First-principles data

## Cu1 Pt7 in Fm-3m
DFT (PBE) results
cell volume V (Z = 4): 485.1 Å³